Within r²SCAN, CrFe2AlC (P4/mmm, no. 123) is found to have a site moments (Cr) of 0.34 μB. Within r²SCAN, V5Cr4Ir (P4/mmm, no. 123) is found to have a site moments (Ir) of 0.11 μB. Within r2SCAN+U, CoNb2(P2O7)3 (P21/c, no. 14) is found to have a site moments (Co) of 2.65 μB. Within r²SCAN, La4Ir2F (Fd-3m) is found to have a site moments (La) of 0.03 μB. Rb2Ac2NpS6 (C2/m, no. 12) was studied in r2SCAN+rVV10, where its site moments (Np) equals 2.95 μB. Ni9IrPt2 (P4/mmm, no. 123) was studied in r²SCAN, where its site moments (Ir) equals 0.86 μB and its site moments (Pt) equals 0.34 μB. Within r²SCAN, Sc4AgAl (C2/m) is found to have a site moments (Ag) of 0.03 μB. Ca5Pt (C2/m, no. 12) was studied in r²SCAN, where its site moments (Pt) equals -0.07 μB. Within r²SCAN, FeSn2 (C2/m) is found to have a site moments (Fe) of 2.52 μB. Experiment gives FeSn2 (tetragonal, I4/mcm) an ordered moment of 1.6 μB (for Fe, neutron diffraction). Sr3CaCu (Pm-3m, no. 221) was studied in r²SCAN, where its site moments (Ca) equals 0.10 μB and its site moments (Cu) equals -0.04 μB. Within r²SCAN, Rb2NaEuF6 (I4/m, no. 87) is found to have a site moments (Eu) of 5.86 μB. SrCeEuNbO6 (P-1, no. 2) was studied in r2SCAN+U, where its site moments (Eu) equals 6.63 μB. RbNiPuS3 (Cmcm, no. 63) was studied in r²SCAN, where its site moments (Ni) equals -1.05 μB and its site moments (Pu) equals 4.25 μB. IrCu5 (C2/m) was studied in r²SCAN, where its site moments (Ir) equals 0.35 μB. Within r2SCAN+rVV10, CsSrPuCl6 (P-31c, no. 163) is found to have a site moments (Pu) of 4.71 μB. Within r2SCAN+U, NaCu2CmF8 (I422, no. 97) is found to have a site moments (Cu) of -0.79 μB, a site moments (Cm) of 6.46 μB and a site moments (F) of -0.05 μB.